Computed values

[PBEsol] Al8P7As (Amm2, #38), neutral Al vacancy defect (site 5 of 6), 32-atom supercell, referenced to the pure elements (remark: doubtful: the cell, or its vacuum, may be too small for this result): energy of formation = 4.16 eV
[r²SCAN] Zr3Nb2Sn3 (P63/mcm, #193), neutral Sn vacancy defect, 32-atom supercell: mean radial shift ⟨Δr⟩ of the defect's first neighbours (negative if inward) = -0.114 angstrom, displacement d_max of the most displaced host atom = 0.684 angstrom
[r2SCAN-L] Pd4Ag2Hg (Immm, #71): average volume per atom = 16.7 A^3/atom
[PBEsol] HfNb2VN4 (P3m1): lowest zone-centre optic mode frequency (negative when imaginary) = 94.20 1/cm, phonon-induced electrical resistivity parallel to the basal plane at room temperature = 20.21 μΩ-cm, 300 K lattice-scattering resistivity along c = 176.1 μΩ-cm, electron-phonon interaction constant lambda = 0.203, electronic MFP λe (T = 300 K) = 9.741 nm